{"formula": "hexagonal NaBa2Ag6", "sg": "P6/mmm", "xc": "DFT (r2SCAN)", "rigidity modulus [GPa]": 15, "Young's modulus E [GPa]": 40}
{"formula": "double perovskite Ba2CdWO6", "xc": "hybrid DFT (HSE06)", "calculated energy gap [eV]": 4.57}
{"formula": "AgAuF7", "sg": "Imma", "xc": "DFT (PBE)", "calculated energy gap [eV]": 0.24}
{"formula": "cubic zinc(II) oxide", "sg": "F-43m", "case": "-1.2% [110] uniaxial strain", "xc": "DFT-LDA", "calculated direct band gap [eV]": 0.616, "expt.": "unstrained ZnO (zinc blende, F-43m): band gap 3.27 eV"}